Computed values

Within r²SCAN, NaTiO2 [Pmmn, No. 59] is found to have a unit-cell volume of 84.40 Å³ and a number of atoms in the cell of 8.
CoCr2Br6 [Pnn2, No. 34] was studied in r2SCAN+U+rVV10, where its unit-cell volume (18 atoms) equals 449.8 Å³.